Computed values

In$_2$PtCa$_8$ (space group C2/m, no. 12) by DFT-r2SCAN => Fermi-level density of states g(E$_F$) in the presence of SOC 0.72 per eV per atom
Bi$_2$PtNi (space group P$\bar{3}$m1, no. 164) by DFT-r2SCAN => Fermi-level density of states g(E$_F$) in the presence of SOC 0.54 per eV per atom
Bi$_3$InZr$_5$ (space group P6$_3$/mcm, no. 193) by DFT-r2SCAN => Fermi-level density of states g(E$_F$) in the presence of SOC 0.31 per eV per atom
Zn$_4$Au$_3$MgSr$_2$ (space group P$\bar{4}$m2, no. 115) by DFT-r2SCAN => Fermi-level density of states g(E$_F$) in the presence of SOC 0.50 per eV per atom
CrWV$_2$ (space group F$\bar{4}$3m, no. 216) by DFT-r2SCAN => Fermi-level density of states g(E$_F$) in the presence of SOC 0.99 per eV per atom, cohesive energy E$_c$ including the spin-orbit interaction 5.07 eV atom⁻¹
AlVHf (space group Amm2, no. 38) by DFT-r2SCAN => Fermi-level density of states g(E$_F$) in the presence of SOC 0.73 per eV per atom, cohesive energy E$_c$ including the spin-orbit interaction 5.07 eV atom⁻¹
BiNiTe (space group Pmn21) by DFT-r2SCAN => Fermi-level density of states g(E$_F$) in the presence of SOC 0.60 per eV per atom
AlIr$_3$Sc$_2$ (space group Cmmm, no. 65) by DFT-r2SCAN => Fermi-level density of states g(E$_F$) in the presence of SOC 0.07 per eV per atom, cohesive energy E$_c$ including the spin-orbit interaction 6.18 eV atom⁻¹